Simulation summary

## Co2OF3 [Cmcm]
r2SCAN+U results
local magnetic moment on O: 0.34 μ_B

## LaSc2Zn3 [P4/mmm]
r2SCAN results
local magnetic moment on La: 0.12 μ_B
local magnetic moment on Sc: 0.06 μ_B

## CoPt2Cu [R-3m]
r2SCAN results
local magnetic moment on Co: 2.12 μ_B
local magnetic moment on Pt: 0.21 μ_B
local magnetic moment on Cu: 0.03 μ_B

## Fe2Te3S [Pm]
r2SCAN results
local magnetic moment on S: 0.05 μ_B

## Ni4Ir [I4/m]
r2SCAN results
local magnetic moment on Ni: 0.82 μ_B
local magnetic moment on Ir: 0.78 μ_B

## Pu3ICl7 [P3m1]
r2SCAN+rVV10 results
local magnetic moment on Pu: 4.96 μ_B
local magnetic moment on I: -0.04 μ_B

## L12 Pd3Pt
r2SCAN results
local magnetic moment on Pd: 0.38 μ_B
local magnetic moment on Pt: 0.42 μ_B

## CuMn3Fe8O16 [R3m]
r2SCAN+U results
local magnetic moment on Cu: -0.52 μ_B

## Na2SrPuBr8 [P2/m]
r2SCAN+U results
local magnetic moment on Pu: 4.06 μ_B

## Y3Co2Al7 [R-3m]
r2SCAN results
local magnetic moment on Co: 1.24 μ_B

## NaGdW2O8 [I-4]
r2SCAN results
local magnetic moment on Gd: 6.90 μ_B

## rhombohedral Y2Fe17N3
r2SCAN results
local magnetic moment on Y: -0.14 μ_B
local magnetic moment on N: 0.04 μ_B

## K3MnIn3Br8 [R-3m]
r2SCAN+U+rVV10 results
local magnetic moment on Mn: 4.59 μ_B

## Ba2Eu2BiSbO [I4mm]
r2SCAN+rVV10 results
local magnetic moment on Eu: 6.68 μ_B
local magnetic moment on Bi: -0.06 μ_B
local magnetic moment on Sb: -0.06 μ_B
local magnetic moment on O: -0.08 μ_B

## BaSrVS4 [P21/m]
r2SCAN+rVV10 results
local magnetic moment on V: 0.85 μ_B

## Fr3MnBr5 [I4/mcm]
r2SCAN+U+rVV10 results
local magnetic moment on Mn: 4.40 μ_B

## NaCaNpBr6 [P-31c]
r2SCAN+rVV10 results
local magnetic moment on Np: 3.75 μ_B

## FeCoB2 [Pmn21]
r2SCAN results
local magnetic moment on Fe: 1.86 μ_B
local magnetic moment on Co: -0.45 μ_B

## Tl2Cu3AcF12 [R-3m]
r2SCAN results
local magnetic moment on Cu: 0.94 μ_B

## RbNiIrCl6 [P312]
r2SCAN+U+rVV10 results
local magnetic moment on Ni: 1.68 μ_B
local magnetic moment on Cl: 0.04 μ_B

## Eu3PbN [Pm-3m]
r2SCAN+rVV10 results
local magnetic moment on Eu: 6.54 μ_B
local magnetic moment on Pb: -0.15 μ_B
local magnetic moment on N: -0.30 μ_B

## Co5Cu [Amm2]
r2SCAN results
local magnetic moment on Cu: 0.06 μ_B

## LaCoNiH6 [P-6m2]
r2SCAN results
local magnetic moment on Co: 1.01 μ_B
local magnetic moment on Ni: 0.10 μ_B

## HfTaFe [I4mm]
r2SCAN results
local magnetic moment on Hf: -0.13 μ_B
local magnetic moment on Ta: -0.23 μ_B
local magnetic moment on Fe: 1.57 μ_B